| Compound | Symmetry | Method | Remark | Net magnetic moment [μB per formula unit] |
|---|---|---|---|---|
| orthorhombic Fe4Ni3Pt2 | Imm2 | GGA-PBEsol | another spin order may be lower | 13.55 |